DFT results

According to r2SCAN+rVV10, a P6/mmm LaGa2(10-12)/Ia-3d Y3Al5O12(100) stack (remark: this method failed a lab check: work of separation) has a work of separation W_sep of 1.62 J m⁻².

At the r2SCAN with HSE06 band edges level, hydrogen in an interstitial position in AgCu3O2 [R-3m] (in the growth regime where the defect forms most readily) shows a defect formation energy at the valence band maximum (q = +1) of 0.35 eV, a defect formation energy at the valence band maximum (q = 0) of 1.74 eV and a defect formation energy at the valence band maximum (q = -1) of 3.35 eV.

According to DFT (r2SCAN), Ba2Ni17 [R-3m] has a crystal density of 8.34 g cm⁻³, an energy above the lowest-energy combination of other phases of 114 meV/atom, a cohesive energy E_c of 4.27 eV per atom and a N(E_F) of 0.98 per eV per atom.

At the r2SCAN+U+rVV10 level, Br6CsIn2Ti [Cm] shows a m_e* along b of 12 m₀ and a conduction-band effective mass at 2° from the c axis of 48 m₀.